DFT results

formula, symmetry, case, theory, result, measured
YB2C2, "P4/mbm, No. 127", -, "PBEsol, harmonic, at constant volume", harmonic C_v(298 K) from PBEsol 70.5 J/(mol K), -
zinc-blende InP, F-43m, -, PET-OMAD-S (machine-learned potential), average linear CTE at 300 K 3.836 10⁻⁶/K; overall Grueneisen parameter (T = 300 K) 0.498; heat capacity at 300 K under constant pressure 45.28 J/(mol K); 298.15 K entropy 64.36 J/(mol K), "linear thermal expansion coefficient 4.6 10⁻⁶/K (sphalerite, 300 K), Grüneisen parameter 0.6 (high-temperature value, thermal expansion), heat capacity 44.52 J/(mol K) (273.2 K), standard entropy 59.8 J/(mol K) (298 K)"
MgRh2Ge, "Fm-3m, No. 225", -, "a learned potential, quasi-harmonic to first order, at constant pressure, on a structure that the potential relaxed and DFT didn't", C_p at 300 K (MLIP) 93.6 J/(mol K), -
skutterudite IrP3, Im-3, -, "PBEsol, quasi-harmonic to first order, at constant pressure, with the electrons' part, if any", constant-pressure heat capacity at 300 K calculated with PBEsol 82.0 J/(mol K), -
TaTi3C4, "Pm-3m, No. 221", -, PBEsol, average linear CTE at 300 K 5.466 10⁻⁶/K; overall Grueneisen parameter (T = 300 K) 1.659; heat capacity at 300 K under constant pressure 141.76 J/(mol K); 298.15 K entropy 114.16 J/(mol K), -
Sc4Pt7Ga6, "Im-3m, No. 229", -, "PBEsol, quasi-harmonic to first order, at constant pressure", constant-pressure heat capacity at 300 K calculated with PBEsol 413 J/(mol K), -
B3 ZnO, -, at 1.5 GPa, PBEsol, average linear CTE at 300 K 2.547 10⁻⁶/K; overall Grueneisen parameter (T = 300 K) 0.414; heat capacity at 300 K under constant pressure 39.94 J/(mol K); 298.15 K entropy 45.12 J/(mol K), "ZnO (P63mc) at ambient pressure: linear thermal expansion coefficient 3 10⁻⁶/K (ceramic, 298 K, 0.5% porosity), Grüneisen parameter 0.64 (298 K), standard entropy 10.4 cal/(mol K) (298 K, heat capacity integration); ZnO (wurtzite, P63mc) at ambient pressure: heat capacity 40.2 J/(mol K) (298 K)"
TaW2Nb, "Pmmm, No. 47", -, PET-OMAD-S (machine-learned potential), lowest q = 0 optical phonon frequency ν_opt (minus sign if imaginary) 128.8 1/cm; average linear CTE at 300 K 6.139 10⁻⁶/K; overall Grueneisen parameter (T = 300 K) 1.726; heat capacity at 300 K under constant pressure 96.16 J/(mol K); 298.15 K entropy 139.44 J/(mol K), -
GaAlN2, "P-4m2, No. 115", -, PET-OMAD-S (machine-learned potential), lowest q = 0 optical phonon frequency ν_opt (minus sign if imaginary) 156.0 1/cm; average linear CTE at 300 K 3.529 10⁻⁶/K; overall Grueneisen parameter (T = 300 K) 0.783; heat capacity at 300 K under constant pressure 66.88 J/(mol K); 298.15 K entropy 54.72 J/(mol K), -
antiperovskite Ca3BiN, -, "element: N, at: R", "PBEsol, harmonic, at constant volume", harmonic C_v(298 K) from PBEsol 114.0 J/(mol K), -
ScNiSi3, "Cmmm, No. 65", element: Ni, "r2SCAN, harmonic, at constant volume", isochoric heat capacity at 298 K from r2SCAN harmonic lattice dynamics 107.0 J/(mol K), -
InGaPAs, R3m, -, PET-OMAD-S (machine-learned potential), lowest q = 0 optical phonon frequency ν_opt (minus sign if imaginary) 51.50 1/cm; average linear CTE at 300 K 5.364 10⁻⁶/K; CTE perpendicular to c at 300 K 5.879 10⁻⁶/K; c-axis coefficient of thermal expansion (CTE) at 300 K 4.335 10⁻⁶/K; overall Grueneisen parameter (T = 300 K) 0.638; heat capacity at 300 K under constant pressure 92.16 J/(mol K), -
Li2PtGa, "F-43m, No. 216", -, PET-OMAD-S (machine-learned potential), lowest q = 0 optical phonon frequency ν_opt (minus sign if imaginary) 153.5 1/cm; average linear CTE at 300 K 16.64 10⁻⁶/K; overall Grueneisen parameter (T = 300 K) 1.608; heat capacity at 300 K under constant pressure 89.36 J/(mol K); 298.15 K entropy 114.24 J/(mol K), -
La3Ga, "Pm-3m, No. 221", -, "a learned potential, harmonic, on a structure that the potential relaxed and DFT didn't", upper edge divided by lower edge of the lowest-frequency gap in the phonon spectrum computed with a machine-learning force field (1 without a gap) 1; zero-point energy from a machine-learned potential 13.5 meV per atom; harmonic lattice entropy at 298 K from ML force field phonons 214.4 J/(mol K), -
PbGe, "F-43m, No. 216", -, PBEsol, average linear CTE at 300 K 6.212 10⁻⁶/K; overall Grueneisen parameter (T = 300 K) 0.610; heat capacity at 300 K under constant pressure 48.64 J/(mol K); 298.15 K entropy 92.08 J/(mol K), -
cubic Na3Bi, -, temperature: 300, "PET-OMAD, anharmonic (SCPH), at 300 K (on a structure that the potential relaxed and DFT didn't)", "V(300 K) from SCPH with an ML potential 28.64 Å³ per atom; lattice vibrational entropy at T = 300 K (SCPH, ML force field) 182.0 J/(mol K)", Na3Bi (P63/mmc): standard entropy 160 J/(mol K) (298 K)
Mg3LuSc2, P-3m1, -, PBEsol, average linear CTE at 300 K 14.11 10⁻⁶/K; overall Grueneisen parameter (T = 300 K) 1.238; heat capacity at 300 K under constant pressure 147.84 J/(mol K); 298.15 K entropy 210.18 J/(mol K), -
Cs4Ag3InTe4Cl2, "C222, No. 21", -, "PET-MAD, harmonic (on a structure that the potential relaxed and DFT didn't)", upper edge divided by lower edge of the lowest-frequency gap in the phonon spectrum computed with a machine-learning force field (1 without a gap) 1.07; zero-point energy from a machine-learned potential 13.0 meV per atom; harmonic lattice entropy at 298 K from ML force field phonons 794 J/(mol K); harmonic heat capacity at 298 K by a learned potential 344 J/(mol K), -
InBP2, P-4m2, -, PET-OMAD-S (machine-learned potential), lowest q = 0 optical phonon frequency ν_opt (minus sign if imaginary) 124.3 1/cm; average linear CTE at 300 K 4.878 10⁻⁶/K; overall Grueneisen parameter (T = 300 K) 0.771; heat capacity at 300 K under constant pressure 80.52 J/(mol K); 298.15 K entropy 88.88 J/(mol K), -
LaPdH3, "Pm-3m, No. 221", -, "PBEsol, harmonic", top-to-bottom frequency ratio of the lowest-lying gap in the PBEsol phonon spectrum (1 when there is no gap) 3.48; PBEsol zero-point energy 93.1 meV per atom; vibrational entropy at 298 K (PBEsol) 101.0 J/(mol K); harmonic C_v(298 K) from PBEsol 76.5 J/(mol K), -
NaCa3SbO6, "R-3c, No. 167", element: Sb, "r2SCAN, harmonic", ratio of the frequencies just above and just below the lowest phonon gap in r2SCAN (1 for a gapless spectrum) 1.06; zero-point energy (ZPE) calculated with r2SCAN 59.9 meV per atom; vibrational entropy S_vib at 298 K (r2SCAN) 222 J/(mol K); antimony phonon band centre ω_av (r2SCAN) 249 1/cm; average force constant of the Sb atoms from the r2SCAN meta-GGA 633 N/m; r2SCAN rms vibrational amplitude of Sb per Cartesian direction at 0 K 0.0287 Å, -
NeIr4P12, "Im-3, No. 204", element: Ne, "PBEsol, harmonic, at constant volume", harmonic C_v(298 K) from PBEsol 348 J/(mol K), -
defect chalcopyrite CdIn2Te4, I-4, -, PBEsol, average linear CTE at 300 K 9.509 10⁻⁶/K; overall Grueneisen parameter (T = 300 K) 0.635; heat capacity at 300 K under constant pressure 171.22 J/(mol K); 298.15 K entropy 331.17 J/(mol K), -
2H delafossite CuAlO2, -, -, PET-OMAD-S (machine-learned potential), lowest q = 0 optical phonon frequency ν_opt (minus sign if imaginary) 70.25 1/cm; average linear CTE at 300 K 6.639 10⁻⁶/K; CTE perpendicular to c at 300 K 10.63 10⁻⁶/K; c-axis coefficient of thermal expansion (CTE) at 300 K -1.341 10⁻⁶/K; overall Grueneisen parameter (T = 300 K) 1.145; heat capacity at 300 K under constant pressure 71.96 J/(mol K), "CuAlO2 (delafossite, R-3m): linear thermal expansion coefficient 11 10⁻⁶/K (along a), linear thermal expansion coefficient 4.1 10⁻⁶/K (along c)"